According to r²SCAN+rVV10, triclinic Zr₇N₈ in No. 2 has a volume of the conventional unit cell (Z = 1) of 188.7 Å³.
At the r²SCAN level, La2Ni4ZnGa3 in P-4m2 shows a volume of the conventional unit cell of 172.7 Å³ and a number of atoms in the cell of 10.
According to PET-OMat-S (machine-learned potential), trigonal B₃PSb₂ in No. 156 has a volume of the conventional unit cell of 96.76 Å³ and a number of atoms in the cell of 6.
According to PBEsol, rhombohedral BeHg₃Te₃S in No. 160 has a volume of the conventional unit cell (hexagonal axes) of 684.1 Å³, a number of formula units Z of 3 and a volume per atom of 28.50 Å³.